compound & space group & case & theory & remark & result & expt. \\
\hline
Mo$_2$RuAl & No. 71 & - & r2SCAN meta-GGA & - & plasma frequency 5.67 eV; rms Fermi velocity 6.32 ×10⁵ m/s; resistivity times mean free path 10.3 ×10⁻¹⁶ Ω m²; lowest plasma frequency 4.02 eV; highest plasma frequency 6.44 eV; resistivity times mean free path along best axis 8.33 ×10⁻¹⁶ Ω m² & - \\
NpPuBr$_5$ & No. 11 & - & r²SCAN+rVV10 & - & net moment 1.4 μB per atom & - \\
La$_8$AsP$_3$Te$_4$ & No. 166 & - & r²SCAN+rVV10 & - & states at the Fermi level per eV per atom of its element (Te 5p) 0.075 & - \\
MnScInBr$_6$ & No. 149 & - & r²SCAN+U+rVV10 & - & distance to the next valence band of its spin 0.54 eV & - \\
Sr$_2$Ag$_2$Ga & No. 15 & - & GGA-PBEsol & - & volume 26 Å³ per atom & - \\
Ba$_4$Ir$_3$O$_{10}$ & No. 64 & - & r2SCAN meta-GGA & - & mean on site force constant (Ba) 87 N/m; mean on site force constant (Ir) 585 N/m; mean on site force constant (O) 171 N/m & - \\
Ba$_3$Pd$_4$Sn$_4$ & No. 71 & - & r2SCAN meta-GGA & - & interband ε2 (3 eV) 5.1; interband ε2 (5 eV) 5.1 & - \\
C$_5$H$_{12}$N$_2$S & No. 15 & - & r²SCAN+rVV10 shifted to the HSE06 gap & - & onset of direct absorption at 1 per μm 4.36 eV; computed onset above band gap 0.13 eV; onset of direct absorption at 10 per μm 4.53 eV; direct absorption at 589 nm 0.00 per μm; efficiency of an ideal solar cell 0.5 μm thick by direct absorption 0.0 % & - \\
tetrapotassium hexaniobate & No. 33 & - & r²SCAN+D3 & - & highest phonon at Γ with LO-TO splitting 945 cm⁻¹ & - \\
amorphous HfO2 on Ge(001) & - & - & r²SCAN with dielectric-dependent hybrid r²SCAN band edges & a learned potential made the glass; this method failed its lab check & hole barrier 3.46 eV; photoemission threshold 2.83 eV & the interface of Ge with HfO2: valence band offset = 3 eV (Ge's edge is the higher, film, oxide grown by MOCVD, internal photoemission) \\
rhombohedral Bi$_3$Se$_4$(0001) deposited on W(111) [Pm$\bar{3}$n] & - & - & r²SCAN+rVV10 & - & work of separation 3.39 J/m²; shortest distance across 2.52 Å; contact potential 0.00 eV & - \\
Ba$_5$OSe$_4$ & No. 79 & - & r²SCAN+rVV10 & - & gap slope with pressure -32.9 meV/GPa; computed gap slope with log volume 1.29 eV; computed least direct gap slope with log volume 1.28 eV; hydrostatic bulk modulus 39.3 GPa & - \\
olivine magnesium orthogermanate & - & Ge vacancy (VGe) & HSE06 hybrid DFT & further charges may be stable & transition level above valence band (-2/-3) 3.59 eV; transition level below conduction band (-2/-3) 1.88 eV; transition level above valence band (-3/-4) 4.17 eV; transition level below conduction band (-3/-4) 1.30 eV & - \\
K3Rh3TeSe5 & Cm & - & RS-DDH & - & computed band gap 1.5 eV & - \\
NaHf$_2$VF$_{11}$ & No. 12 & - & r²SCAN+U & - & mean Bader charge (Na) 0.92 e; mean Bader charge (Hf) 2.93 e; mean Bader charge (V) 1.67 e; mean Bader charge (F) -0.77 e & - \\
LiNbPt6 & P4/mmm & - & r2SCAN meta-GGA & - & resistivity times mean free path along worst axis 14.3 ×10⁻¹⁶ Ω m² & - \\